First-principles data

| formula | space group | method | result |
|---|---|---|---|
| ordered ZnSn0.5Ge0.5As2 | I-4 | r²SCAN | principal component of the electric field gradient at the arsenic site -17.0 ×10²¹ V/m²; electric field gradient asymmetry η at the arsenic nucleus 0.70; magnitude of the As quadrupole coupling constant 128 MHz; maximum arsenic nuclear quadrupole resonance (NQR) frequency 68.9 MHz |
| C22H12MnO8 | P-1 | r²SCAN+rVV10 | C45 -14.9 GPa; C46 20.3 GPa; C56 -7.3 GPa |
| intermetallic ScIrSn2 | Cmcm | r²SCAN | real dielectric function ε1(633 nm) 1.2; imaginary part of the dielectric constant at a wavelength of 633 nm 25 |
| calcium aluminum tin oxide (Ca2Al2Sn2O9) | Pbcn | r²SCAN+rVV10 | shear modulus G 67 GPa; elastic modulus (E) 173 GPa |